With r2SCAN, we obtain for IrAg$_{2}$F$_{6}$ in #12 a total magnetic moment per atom of 0.11 Bohr magnetons per atom.
With r2SCAN, we obtain for Sc2Zr in R32 a V$_{zz}$(Zr) of 5.87 ×10²¹ V/m², a Zr quadrupolar asymmetry parameter η$_{Q}$ of 0.00, a magnitude of the Zr quadrupole coupling constant of 25.0 MHz and a frequency of the uppermost Zr NQR line of 7.49 MHz.
With r2SCAN, we obtain for Th$_{8}$FeS$_{17}$ in #12 a mean Bader charge on iron atoms of 1.19 e, a mean Bader charge on thorium atoms of 2.39 e and a mean Bader charge on sulfur atoms of -1.20 e.
With r2SCAN, we obtain for the 155Gd Mössbauer spectrum of Zn$_{5}$Gd$_{4}$Ge$_{6}$ in #36 a site-averaged isomer shift δ$_{IS}$ (rel. to SmPd$_{3}$ source) of 0.56 mm/s.
With r2SCAN+rVV10, we obtain for SnCdPb$_{3}$S$_{5}$ in #160 (-0.5% strain applied along the [0001] axis) a calculated minimum direct energy gap of 0.514 eV.
With r2SCAN+U, we obtain for monoclinic Li$_{2}$V$_{2}$P$_{3}$O$_{12}$ a V/N of 11.6 Å³ per atom.
With r2SCAN, we obtain for α-CuI$_{2}$O$_{6}$ a F$_{vib}$ including zero-point energy at 50 K of 62 meV per atom, a F$_{vib}$ including zero-point energy at 100 K of 59 meV per atom, a F$_{vib}$ including zero-point energy at 200 K of 47 meV per atom, a F$_{vib}$ including zero-point energy at 298 K of 26 meV per atom, a F$_{vib}$ including zero-point energy at 600 K of -74 meV per atom and a F$_{vib}$ including zero-point energy at 1000 K of -262 meV per atom.
Calculations on Ni$_{4}$Ca$_{3}$B$_{4}$N$_{3}$ in #139 with r2SCAN yield a D$_{calc}$ of 4.69 g/cm³, an energy above the convex hull of competing phases of 16 meV per atom, a cohesive energy (E$_{coh}$) of 5.45 eV/atom and a DOS(E$_{F}$) of 0.33 per eV per atom.